Calculated properties

Within r2SCAN+SOC, AgCu2SiF8 (P-1) is found to have a spin magnetization μ₀M of 0.08 T.